Calculated properties

HSE06 gives NaLiSn2Br6 [R3] a volume of 33 Å³/atom.
r2SCAN gives Nb2V3Pt [P63/mmc] an electrons per atom (filled shells, Nb 4d) of 4.2, a band centre from the Fermi level (filled shells, Nb 4d) of -2.02 eV, an electrons per atom (filled shells, V 3d) of 4.0, a band centre from the Fermi level (filled shells, V 3d) of -1.67 eV, an electrons per atom (filled shells, Pt 5d) of 8.7 and a band centre from the Fermi level (filled shells, Pt 5d) of -4.78 eV.
r2SCAN+rVV10 gives C8H9NO3 [P21] a mean electron mass of 3.00 m_e.
SevenNet-l3i5 (machine-learned potential) gives NbNi2Si3 [P-4m2] (lattice parameters set to VNi2Si3 values) a lowest optical phonon at the zone centre (negative if imaginary) of 144.9 cm⁻¹.
r2SCAN with HSE06 band edges predicts that a native Sr interstitial in alpha-SrSiO3 [C2/c] (growth conditions most conducive to defect formation) (remark: further charges may be stable) has a formation energy with Fermi level at valence band top (charge +2) of -6.38 eV.
r2SCAN+rVV10 gives Ba2GaSnN [P21/m] a bulk modulus of 42 GPa.
r2SCAN+rVV10 gives a SnS2/PtS2 van der Waals heterostructure a binding energy of 13.37 meV/Å², a spacing of 3.397 Å and an interface dipole of -0.057 eV.
r2SCAN+U+rVV10 predicts that Tl3Cu2NiBr9 [P-3m1] has a band centre from the Fermi level (filled shells, Ni 3d) of -3.66 eV, an electrons per atom (filled shells, Br 4p) of 5.4 and a band centre from the Fermi level (filled shells, Br 4p) of -1.88 eV.
r2SCAN predicts that ordered In0.125Ga0.75Al0.125 [P4/mmm] has a field gradient Vzz (In) of 8.48 ×10²¹ V/m², a field gradient's asymmetry (In) of 0.00, a quadrupole coupling size (In) of 158 MHz, a highest NQR line (In) of 26.4 MHz, a field gradient Vzz (Al) of 0.35 ×10²¹ V/m² and a field gradient's asymmetry (Al) of 0.00.
r2SCAN predicts that Ti4RhPd3 [P4/mmm] has a Neel temperature of 128 K, a Curie Weiss temperature of 211 K and a magnon bandwidth of 512 meV.
r2SCAN predicts that La4Ag3Zn [Pmm2] has an energy of formation of -0.3 eV/atom.
r2SCAN+rVV10 predicts that K3Pr2YS6 [C2/m] has a field gradient Vzz (Y) of 1.23 ×10²¹ V/m² and a field gradient's asymmetry (Y) of 0.03.